DFT results

tetragonal W2PbSrO8 (I-4, tetragonal) | HSE06 | conventional cell volume (Z = 2) 362.3 Å³
HfTiO4 (R-3m) | RPBE+U | conventional cell volume (hexagonal axes, 18 atoms) 190.3 Å³
tetragonal AlNaSi2N4 (I-4, tetragonal) | PBE | conventional cell volume 169.7 Å³ | number of atoms in the cell 16
hexagonal Ge3Si3N8 (P-6, hexagonal) | PBE | conventional cell volume 162.7 Å³ | number of formula units Z 1
orthorhombic SnIn3Au2Ag10 (Pmmm, orthorhombic) | PBEsol | conventional cell volume (16 atoms) 285.8 Å³ | volume per atom 17.86 Å³
trigonal HfZr2CN2 (P3m1, trigonal) | PET-OMAD-S (machine-learned potential) | conventional cell volume (6 atoms) 71.74 Å³
hexagonal InPt2Eu (P6_3/mmc, hexagonal) | PBE | conventional cell volume 173.2 Å³ | number of atoms in the cell 8
Co3NiSi8 (I4/mmm) | PET-OMat-S (machine-learned potential) | conventional cell volume 308.2 Å³ | number of atoms in the cell 24